cubic Gd2Ti2O7(110)/orthorhombic BaMgF4(010)
functional: r2SCAN+rVV10 with HSE06 band edges
remark: 4f levels left out
valence offset (film less substrate): 2.48 eV
conduction offset (film less substrate): -2.49 eV

RbSnSeS2 (P-1)
functional: r2SCAN+rVV10
electron mass (at 14° from c): 0.31 m_e
electron mass (at 22° from [110]): 1.1 m_e
electron mass (at 12° from [1−10]): 1.5 m_e

MgCd2HgTe4 (Pm), at 2 GPa
functional: r2SCAN
lowest optical phonon at the zone centre (negative if imaginary): 16.98 cm⁻¹

Pd3Ag2Al (#65)
functional: r2SCAN
colour CIELAB (L*): 80
colour CIELAB (a*): 2
colour CIELAB (b*): 2
colour CIELAB (C*): 2

MgCdGa4S8 (#81)
functional: r2SCAN
electrons per atom (filled shells, Cd 4d): 10
band centre from the valence band top (filled shells, Cd 4d): -7.43 eV
electrons per atom (filled shells, Ga 4s): 1.0
band centre from the valence band top (filled shells, Ga 4s): -7.23 eV
electrons per atom (filled shells, Ga 4p): 1.7
electrons per atom (filled shells, S 3p): 4.8

Pt5ZnGe (#123)
functional: r2SCAN
bulk modulus: 215 GPa

LaAu3Zn4 (#123)
functional: r2SCAN
reflectance (450 nm): 61 %
reflectance (550 nm): 65 %
reflectance (633 nm): 72 %
reflectance (650 nm): 73 %

Zr2CrNi9 (P4/mmm)
functional: r2SCAN
states at the Fermi level: 0.66 per eV per atom

YScZn4 (Immm)
functional: r2SCAN
colour CIELAB (L*): 75
colour CIELAB (a*): 6
colour CIELAB (b*): 14
colour CIELAB (C*): 15

FeRh2Ga3 (#123)
functional: RPA@r2SCAN
formation energy: -0.53 eV/atom

Ti3VC4 (#65), (201) surface, terminated by Ti3VC4 over Ti3VC4
functional: r2SCAN
outer atoms move out from slab middle (C): 0.02 Å
outer atoms move out from slab middle (Ti): -0.08 Å
outer atoms move out from slab middle (V): -0.19 Å

Hg3ZrSe2Cl6 (P21/c)
functional: HSE06
calculated least direct gap: 4.03 eV
calculated band gap with spin-orbit coupling: 3.80 eV
calculated least direct gap with spin-orbit coupling: 4.03 eV

strontium gallate (#14), Ga_i center
functional: DD-RSH-CAM
transition level above valence band (+3/+1): 4.53 eV
transition level below conduction band (+3/+1): 2.09 eV

Rb2CdI2Cl2 (#139)
functional: r2SCAN+rVV10
energy above hull: 0.0 meV/atom
cohesive energy: 2.87 eV/atom
density: 4.09 g/cm³
formation energy with spin-orbit coupling: -1.644 eV/atom

MnVF4 (#65)
functional: r2SCAN+U
bulk over shear modulus: 3.28
longitudinal sound speed: 5.98 km/s
transverse sound speed: 2.78 km/s
mean sound speed: 3.13 km/s
Debye temperature: 398 K
minimum lattice thermal conductivity: 1.2 W/(m K)

Sc3RhInGa2Ge2 (#38)
functional: r2SCAN
electrons per atom (filled shells, Ge 4s): 1.3
band centre from the Fermi level (filled shells, Ge 4s): -9.45 eV
electrons per atom (filled shells, Ge 4p): 3.2
band centre from the Fermi level (filled shells, Ge 4p): -3.52 eV

Tl3Er3US8 (R-3m)
functional: r2SCAN+rVV10
remark: 4f levels left out
energy above hull: 27 meV/atom
density: 6.61 g/cm³
net moment without 4f moments: 2 μB per formula unit

MgPdIn (#62)
functional: r2SCAN
unscreened plasma energy of free electrons: 5.83 eV
least unscreened plasma energy over polarisations: 5.33 eV
lowest plasmon: 12.61 eV
plasmonic quality −ε1/ε2 at 633 nm: 0.66
sunlight absorbed by an opaque piece: 31 %
daylight through a 10 nm film: 28 %

cubic SiC2N4(110)/orthorhombic Sb2S3(100)
functional: r2SCAN+rVV10 with HSE06 band edges
valence offset (film less substrate): -1.91 eV
conduction offset (film less substrate): 1.87 eV

NaScZr2N4 (#166)
functional: PBEsol
formation energy: -1.63 eV/atom

CdIrF6 (#148)
functional: r2SCAN
elastic constant C44: 27.14 GPa
largest spin moment on one atom: 0.603 μB
Poisson's ratio (Hill average): 0.301
longitudinal speed of sound in a polycrystal: 2.745 km/s
transverse speed of sound in a polycrystal: 1.464 km/s
elastic Debye temperature: 202.2 K

Rh2NbGe (#139)
functional: r2SCAN
states at the Fermi level: 0.51 per eV per atom

Rb2Te2 (P-62m)
functional: HSE06
calculated least direct gap: 1.75 eV
calculated band gap with spin-orbit coupling: 0.95 eV

Pd3Cu2Au4 (#12)
functional: r2SCAN
electrons per atom (filled shells, Pd 4d): 9.5
band centre from the Fermi level (filled shells, Pd 4d): -2.31 eV
electrons per atom (filled shells, Cu 3d): 9.8
band centre from the Fermi level (filled shells, Cu 3d): -2.14 eV
electrons per atom (filled shells, Au 5d): 9.7
band centre from the Fermi level (filled shells, Au 5d): -4.29 eV